Calculated properties

Within r2SCAN+rVV10, C<sub>6</sub>H<sub>6</sub>MnO<sub>6</sub>S (Pnma) is found to have a conduction-band effective mass of 3.90 m₀.

ThNb<sub>3</sub>O<sub>9</sub> (P2<sub>1</sub>/m) was studied in r2SCAN, where its Drude plasma energy ħΩ_p equals 0.39 eV, its Fermi velocity v<sub>F</sub> (rms) equals 0.97 ×10⁵ m/s, its λ × ρ<sub>0</sub> equals 395 ×10⁻¹⁶ Ω m², its minimum plasma energy ħω_p equals 0.22 eV, its maximum plasma frequency equals 0.54 eV and its figure of merit ρλ along the optimal transport axis equals 267 ×10⁻¹⁶ Ω m².

Within r2SCAN+rVV10, BaRh<sub>2</sub>F<sub>12</sub> (P-1) is found to have a slope of E<sub>g</sub> versus pressure of -21.7 meV/GPa, a computed bandgap volume deformation potential α<sub>V</sub> of 0.62 eV, a computed V(∂E<sub>g</sub>^dir/∂V) of 0.71 eV, a slope of ln(magnetic moment) vs. ln(volume) of 0.04 and a bulk modulus of 28.5 GPa.

Zr<sub>8</sub>C<sub>4</sub>O<sub>3</sub> (C2/m) was studied in r2SCAN, where its formation energy per atom equals -1.72 eV atom⁻¹.

Within r2SCAN, Ca<sub>4</sub>Cu<sub>5</sub>Si<sub>3</sub> (Cm) is found to have an average net Bader charge per Ca atom of 1.35 e, an average net Bader charge per Cu atom of -0.59 e and an average net Bader charge per Si atom of -0.82 e.

Cd<sub>5</sub>S<sub>3</sub>Te<sub>2</sub> (I-4m2) (-2.25% uniaxial strain along [001], other dimensions held) was studied in Stillinger-Weber (force field), where its lowest optical phonon frequency at Γ (imaginary shown as negative) equals 51.98 cm-1.

Within r2SCAN, Y<sub>3</sub>TiFe<sub>8</sub> (R3m) is found to have a Drude plasma energy ħΩ_p of 2.88 eV, a Fermi velocity v<sub>F</sub> (rms) of 3.28 ×10⁵ m/s, a λ × ρ<sub>0</sub> of 25.3 ×10⁻¹⁶ Ω m², a minimum plasma energy ħω_p of 2.77 eV, a maximum plasma frequency of 2.92 eV and a figure of merit ρλ along the optimal transport axis of 24.8 ×10⁻¹⁶ Ω m².

Within HSE06, Cr<sub>5</sub>Te<sub>4</sub>Se<sub>4</sub> (C2/m) is found to have a computed band gap of 0.00 eV.

Within r2SCAN, the Na/AlAs (001) contact is found to have an interface energy per unit area of -0.24 J/m².

Within r2SCAN, BaPdSi<sub>3</sub> (I4mm) (remark: without LO-TO splitting) is found to have a highest optical phonon frequency at Γ of 336 cm-1.

SrAlGeH (P3m1) was studied in HSE06, where its computed E<sub>g</sub> (direct) equals 1.78 eV and its computed energy gap including spin-orbit interaction equals 1.17 eV.

Gd<sub>2</sub>Cl<sub>5</sub> (P2<sub>1</sub>/m) was studied in r2SCAN+rVV10, where its average net Bader charge per Gd atom equals 1.84 e and its average net Bader charge per Cl atom equals -0.74 e.